Simulation summary

| Compound | Space group | Method | Lattice constant a [Å] | ρ [g cm⁻³] | Average nearest-neighbor distance ⟨dNN⟩ [Å] | Average distance from Ni to its 6 nearest neighbors [Å] |
|---|---|---|---|---|---|---|
| NbRhNi4 | F-43m | DFT-r2SCAN | 6.598 | 9.958 | 2.459 | 2.333 |